DFT results

When RbHf2SbS3 [#6] is calculated with DFT (PBE), the unit cell volume is 204.3 Å³, the number of atoms in the cell is 7 and the volume per atom is 29.18 Å³. We ran DFT (r2SCAN) on Cu3Sb2P4 [#215] and found that its unit cell volume (9 atoms) is 190.3 Å³. We ran r2SCAN+rVV10 on CaHf4Se8 [#166] and found that its unit cell volume (hexagonal axes, 39 atoms) is 989.0 Å³ and its volume per atom is 25.36 Å³. When LiZnPS4 [#82] is calculated with DFT (r2SCAN), the unit cell volume is 298.9 Å³ and the number of atoms in the cell is 14. We ran DFT (r2SCAN) on NiTi2O5 [#63] and found that its unit cell volume (32 atoms) is 359.0 Å³. When Sm4Co3Hg8Ga8 [P4/mmm] is calculated with DFT (PBE), the unit cell volume (23 atoms) is 477.2 Å³. We ran DFT (PBEsol) on EuC2 [I4/mmm] and found that its unit cell volume (Z = 2) is 92.98 Å³. We ran rVV10 on C26H20N2O4Se4 [#15] and found that its unit cell volume (Z = 4) is 2479 Å³. When NdAlO2S [#59] is calculated with DFT (PBE), the unit cell volume is 167.3 Å³ and the number of formula units Z is 2. We ran HSE03 on NiAgAl2 [#225] and found that its unit cell volume (16 atoms) is 223.4 Å³ and its volume per atom is 13.96 Å³. When K2CeF6 [#189] is calculated with DFT (PBEsol), the unit cell volume is 135.7 Å³ and the number of formula units Z is 1. We ran DFT (r2SCAN) on Ba3SrB8O16 [#3] and found that its unit cell volume is 381.9 Å³, its number of atoms in the cell is 28 and its volume per atom is 13.64 Å³. We ran DFT (PBEsol) on ZnPtNi2N [P4/mmm] and found that its unit cell volume (5 atoms) is 55.81 Å³. We ran HSEsol on ZnCrSe2 [#115] and found that its unit cell volume is 91.68 Å³ and its number of formula units Z is 1. When AlCl3 [#148] is calculated with DFT (LDA), the unit cell volume (hexagonal axes, 24 atoms) is 495.1 Å³. When Cd2OSe [#36] is calculated with MACE-MPA-0 (machine-learned potential), the unit cell volume is 335.3 Å³ and the number of atoms in the cell is 16.